r2SCAN+rVV10 gives WRuNbTe$_{6}$ [No. 8] a D$_{calc}$ of 7.92 g/cm3, an E$_{compound}$ − E$_{competing}$ phases of 134 meV atom⁻¹ and an atomisation energy per atom of 4.32 eV per atom. r2SCAN predicts that Y2HfZrN2O4 [C2] has a D$_{calc}$ of 6.793 g/cm3, a mean distance to the closest neighbouring atom of 2.137 Å, an a-axis lattice constant of 9.867 Å, a lattice constant b of 5.771 Å, a lattice constant c of 5.649 Å and a β (conventional cell) of 124.9 degrees. r2SCAN predicts that AlCdLa$_{3}$S$_{7}$ [No. 173] has a D$_{calc}$ of 4.59 g/cm3 and an atomisation energy per atom of 5.08 eV per atom. r2SCAN predicts that InTiWN2 [Cmcm] has a D$_{calc}$ of 9.16 g/cm3, an atomisation energy per atom of 5.83 eV per atom and a total density of states (TDOS) at E$_{F}$ of 0.37 per eV per atom.